Computed values

r2SCAN with HSE06 band edges predicts that a Sr$_{\mathrm{Ag}}$ center in AgZnVO$_{4}$ (silver zinc vanadium oxide) in I$\bar{4}$, #82 (remark: further charges may be stable) has an E$_{ZPL}$ (hole capture, initial charge 0) of 2.92 eV, a Franck–Condon shift for hole capture at charge 0 of 0.65 eV, a mean energy of the phonons coupled to hole capture by a centre of charge 0 of 77 meV, a lower bound on the Huang–Rhys factor S for hole capture in charge state 0 of 8.4, a crossing-point barrier for nonradiative multiphonon hole capture by the center in charge state 0 of 1.99 eV and an emission maximum assuming radiative hole capture by a center of charge 0 of 2.27 eV.

r2SCAN+rVV10 with HSE06 band edges gives a Zr$_{\mathrm{Y}}$ center in YGaS$_{3}$ (yttrium gallium sulfide) in Ama2, #40 (remark: further charges may be stable) an E$_{ZPL}$ (hole capture, initial charge 0) of 2.02 eV, a Franck–Condon shift for hole capture at charge 0 of 0.33 eV, a mean energy of the phonons coupled to hole capture by a centre of charge 0 of 36 meV, a lower bound on the Huang–Rhys factor S for hole capture in charge state 0 of 9.3, a crossing-point barrier for nonradiative multiphonon hole capture by the center in charge state 0 of 2.13 eV and an emission maximum assuming radiative hole capture by a center of charge 0 of 1.69 eV.

r2SCAN with HSE06 band edges predicts that a F$_{\mathrm{O}}$ center in tetragonal LiBO$_{2}$ (remark: further charges may be stable) has an E$_{ZPL}$ (hole capture, initial charge -1) of 6.60 eV, a Franck–Condon shift for hole capture at charge -1 of 3.30 eV, a mean energy of the phonons coupled to hole capture by a centre of charge -1 of 96 meV, a crossing-point barrier for nonradiative multiphonon hole capture by the center in charge state -1 of 0.83 eV, an emission maximum assuming radiative hole capture by a center of charge -1 of 3.30 eV and a free-to-bound emission linewidth at 300 K (hole capture in charge state -1) of 1.36 eV.

DD-RSH-CAM predicts that Pb on C's site in 4H-SiC in P63mc (site 2b at 1/3 2/3 0.44) has a zero-phonon transition energy for electron capture by the q = +1 defect of 2.10 eV, a relaxation energy for electron capture in charge state +1 of 0.37 eV, an average phonon energy ⟨ħω⟩ for electron trapping at a defect of charge +1 of 82 meV, a lower-bound Huang-Rhys factor for capture of an electron by the defect with charge +1 of 4.5, a classical barrier for nonradiative electron capture in the +1 charge state of 2.04 eV and a free-to-bound emission peak (radiative electron capture, initial q = +1) of 1.73 eV.

r2SCAN with HSE06 band edges gives a Li$_{\mathrm{Zn}}$ center in ZnSnF$_{6}$ (zinc tin fluoride) in R$\bar{3}$, #148 (remark: further charges may be stable) a zero-phonon transition energy for electron capture by the q = 0 defect of 4.37 eV, a relaxation energy for electron capture in charge state 0 of 2.12 eV, an average phonon energy ⟨ħω⟩ for electron trapping at a defect of charge 0 of 41 meV, a lower-bound Huang-Rhys factor for capture of an electron by the defect with charge 0 of 52.2, a classical barrier for nonradiative electron capture in the 0 charge state of 0.60 eV and a free-to-bound emission peak (radiative electron capture, initial q = 0) of 2.25 eV.

r2SCAN with HSE06 band edges predicts that a Ce$_{\mathrm{Zn}}$ center in zincite (ZnO) (remark: further charges may be stable) has an E$_{ZPL}$ (hole capture, initial charge +1) of 1.66 eV, a Franck–Condon shift for hole capture at charge +1 of 0.44 eV, a mean energy of the phonons coupled to hole capture by a centre of charge +1 of 57 meV, a lower bound on the Huang–Rhys factor S for hole capture in charge state +1 of 7.7, a crossing-point barrier for nonradiative multiphonon hole capture by the center in charge state +1 of 0.84 eV and an emission maximum assuming radiative hole capture by a center of charge +1 of 1.22 eV.

r2SCAN+rVV10 with HSE06 band edges gives a V$_{\mathrm{Al}}$ center in MgInAlTe$_{4}$ (magnesium indium aluminum telluride) in I$\bar{4}$, #82 a zero-phonon transition energy for electron capture by the q = 0 defect of 1.34 eV, a relaxation energy for electron capture in charge state 0 of 0.68 eV, an average phonon energy ⟨ħω⟩ for electron trapping at a defect of charge 0 of 14 meV, a lower-bound Huang-Rhys factor for capture of an electron by the defect with charge 0 of 49.0, a classical barrier for nonradiative electron capture in the 0 charge state of 0.16 eV and a free-to-bound emission peak (radiative electron capture, initial q = 0) of 0.67 eV.

r2SCAN with HSE06 band edges gives a Mg$_{\mathrm{Tb}}$ center in LiTbSe$_{2}$ (lithium terbium selenide) in R$\bar{3}$m, #166 a zero-phonon transition energy for electron capture by the q = 0 defect of 2.14 eV.

r2SCAN with HSE06 band edges gives a Ca$_{\mathrm{Ga}}$ center in Ca$_{3}$Ga$_{2}$N$_{4}$ (calcium gallium nitride) in C2/c, #15 (remark: further charges may be stable) a zero-phonon transition energy for electron capture by the q = 0 defect of 2.50 eV, a relaxation energy for electron capture in charge state 0 of 0.66 eV, an average phonon energy ⟨ħω⟩ for electron trapping at a defect of charge 0 of 53 meV, a lower-bound Huang-Rhys factor for capture of an electron by the defect with charge 0 of 12.5, a classical barrier for nonradiative electron capture in the 0 charge state of 1.28 eV and a free-to-bound emission peak (radiative electron capture, initial q = 0) of 1.84 eV.

r2SCAN with HSE06 band edges predicts that interstitial O in beta-Li3TaO4 in C2/c has an E$_{ZPL}$ (hole capture, initial charge -2) of 3.73 eV, a Franck–Condon shift for hole capture at charge -2 of 2.18 eV, an emission maximum assuming radiative hole capture by a center of charge -2 of 1.55 eV and a free-to-bound emission linewidth at 300 K (hole capture in charge state -2) of 0.87 eV.